We ran r2SCAN+U on YbV4O8 (P21/c) and found that its heat of formation is -2.7 eV per atom.
When holes in LaSeF (P-6m2) is calculated with r2SCAN+SOC, the 300 K Seebeck coefficient when doped to 1e+18 carriers per cubic centimeter is 473 uV/K, the 300 K Seebeck coefficient when doped to 1e+19 carriers per cubic centimeter is 284 uV/K, the 300 K Seebeck coefficient when doped to 1e+20 carriers per cubic centimeter is 141 uV/K and the 300 K Seebeck coefficient when doped to 1e+21 carriers per cubic centimeter is 48 uV/K.